| crystal | symmetry | method | result |
|---|---|---|---|
| Ba2FeLiN3Zn | #9 | r2SCAN meta-GGA | atomic volume 17.9 A^3/atom |
| GaPt5Sc | #123 | r2SCAN meta-GGA | bare plasma frequency ω_pl 4.66 eV; root-mean-square Fermi velocity 4.75 ×10⁵ m/s; λ × ρ_0 12.7 ×10⁻¹⁶ Ω m²; minimum unscreened plasma frequency 3.55 eV; largest principal plasma frequency 5.13 eV; product of resistivity and electron mean free path along the most favourable axis 11.2 ×10⁻¹⁶ Ω m² |
| Ag2CdSiTe2Se2 | C2 | r2SCAN+rVV10 | rigidity modulus 13.7 GPa; E-modulus 37.4 GPa; Poisson's ratio (μ) 0.36; density ρ 5.73 g/cm³; bulk modulus (K) 45.0 GPa; universal elastic anisotropy (A_U) 0.77 |
| C12H8AgN5O3 | #5 | r2SCAN+D3(BJ) | cell parameter a 27.13 Å; unit-cell edge length b 6.402 Å; cell length c 3.566 Å; density ρ 2.032 g/cm³; mean nearest-neighbor separation 1.193 Å; conventional unit cell angle β 93.68 degrees |